Simulation summary

With DFT-HSE06, we obtain for monoclinic Tm(SeO3)F (space group P21/c) (remark: 4f levels left out) a calculated smallest direct band-gap energy Eg,dir of 6.05 eV.

With DFT-HSE06, we obtain for RbPO2F2 (space group Pnma) a calculated smallest direct band-gap energy Eg,dir of 7.34 eV and a calculated energy gap including spin-orbit interaction of 7.30 eV.

With DFT-HSE06, we obtain for CuPt-ordered GaAlAs2 (space group R3m) a calculated smallest direct band-gap energy Eg,dir of 1.69 eV, a calculated energy gap including spin-orbit interaction of 1.57 eV, a calculated density of 4.46 g/cm^3 and an E_compound − E_competing phases of 3 meV atom⁻¹.

With DFT-HSE06, we obtain for Ba4Sb2O (space group I4mm) a calculated smallest direct band-gap energy Eg,dir of 1.17 eV.

Calculations on tetragonal ErPO4 with B3LYP (remark: 4f levels left out) yield a calculated smallest direct band-gap energy Eg,dir of 8.23 eV.

Calculations on tetragonal Pb(AsF6)2 (space group P-4m2) with DFT-HSE06 yield a calculated smallest direct band-gap energy Eg,dir of 7.84 eV, a calculated energy gap including spin-orbit interaction of 6.74 eV and a calculated SOC-corrected minimum direct gap of 6.76 eV.

With BEEF-vdW, we obtain for monoclinic Ag2Hg2GaAsSe6 (space group Cm) a calculated smallest direct band-gap energy Eg,dir of 1.01 eV.

Calculations on rhombohedral Li2Mg2Hf3N6 (space group R-3m) with DFT-HSE06 yield a calculated smallest direct band-gap energy Eg,dir of 3.23 eV and a calculated energy gap including spin-orbit interaction of 2.30 eV.